compound	space group	method	volume of the unit cell (Z = 4) [Å³]
CdPbSb2	I-42d, tetragonal	GGA-PBEsol	572.7